First-principles data

r²SCAN+U predicts that UK3Ge2O8 in P-3m1 has an electron effective mass for density of states calculations of 6.3 m_e, a conduction band effective density of states Nc at room temperature of 4e+20 cm^-3, a ΔE to next CB (same spin) of 0.10 eV, a mh* of 25 m_e, a density of states effective mass of holes of 25 m_e and an effective density of states for holes at room temperature of 3.2e+21 cm^-3. r²SCAN+rVV10 predicts that K3Pm2TbS6 in C2/m has an electron effective mass for density of states calculations of 1.4 m_e, a conduction band effective density of states Nc at room temperature of 4.1e+19 cm^-3, a spacing of the two lowest CBs of 0.46 eV, a mh* of 0.92 m_e, a density of states effective mass of holes of 1.7 m_e and an effective density of states for holes at room temperature of 5.5e+19 cm^-3. r²SCAN+rVV10 predicts that HgSrGeSe4 in Ama2 has an electron effective mass for density of states calculations of 0.48 m_e, a conduction band effective density of states Nc at room temperature of 8.3e+18 cm^-3, a spacing of the two lowest CBs of 0.76 eV, a mh* of 0.64 m_e, a density of states effective mass of holes of 0.84 m_e and an effective density of states for holes at room temperature of 1.9e+19 cm^-3. r2SCAN predicts that Cm2ReO5 in I4/m has an electron effective mass for density of states calculations of 3.1 m_e, a conduction band effective density of states Nc at room temperature of 1.4e+20 cm^-3, a ΔE to next CB (same spin) of 0.18 eV, a mh* of 4.3 m_e, a density of states effective mass of holes of 11 m_e and an effective density of states for holes at room temperature of 9.7e+20 cm^-3. r²SCAN+rVV10 predicts that ThMnRbS4 in P-1 has an electron effective mass for density of states calculations of 4.3 m_e, a conduction band effective density of states Nc at room temperature of 2.2e+20 cm^-3, a ΔE to next CB (same spin) of 0.02 eV, a mh* of 6.6 m_e, a density of states effective mass of holes of 7.0 m_e and an effective density of states for holes at room temperature of 4.6e+20 cm^-3. r²SCAN+rVV10 gives CsLiCeTe3 in P21/m an electron effective mass for density of states calculations of 28 m_e, a conduction band effective density of states Nc at room temperature of 3.7e+21 cm^-3, a spacing of the two lowest CBs of 0.00 eV, a mh* of 3.4 m_e, a density of states effective mass of holes of 4.4 m_e and an effective density of states for holes at room temperature of 2.3e+20 cm^-3. r²SCAN+U gives CoTi2O2(PO4)2 in P21/c an electron effective mass for density of states calculations of 5.4 m_e, a conduction band effective density of states Nc at room temperature of 3.2e+20 cm^-3, a ΔE to next CB (same spin) of 0.00 eV, an energy of the opposite-spin conduction band minimum above the CBM of 0.02 eV, a mh* of 14 m_e and a density of states effective mass of holes of 8.0 m_e. r²SCAN+rVV10 predicts that C10H6N4O4S2 in P2_1/c has an electron effective mass for density of states calculations of 2.6 m_e, a conduction band effective density of states Nc at room temperature of 1.1e+20 cm^-3, a spacing of the two lowest CBs of 0.00 eV, a mh* of 1.9 m_e, a density of states effective mass of holes of 3.3 m_e and an effective density of states for holes at room temperature of 1.5e+20 cm^-3.